Simulation summary

compound & space group & functional & remark & photon energy at which the absorption coefficient reaches 1 μm⁻¹ [eV] \\
\hline
In2TeS & P3m1 & r2SCAN with independent particles and HSE06's gap, where absorption reaches 1 per μm & by direct transitions alone, 0.89 eV above the indirect gap & 2.03 \\
Sb$_4$Se$_3$S$_3$ & Pmc2$_1$ & r2SCAN with independent particles and HSE06's gap, where absorption reaches 1 per μm & by direct transitions alone, 0.08 eV above the indirect gap & 1.48 \\
LiTiWO4 & P4122 & r2SCAN+U with independent particles and r2SCAN+U's gap, where absorption reaches 1 per μm & by direct transitions alone, 0.02 eV above the indirect gap & 1.77 \\
SmCuO3 & Pnma & r2SCAN+U with independent particles and r2SCAN+U's gap, where absorption reaches 1 per μm & - & 0.74 \\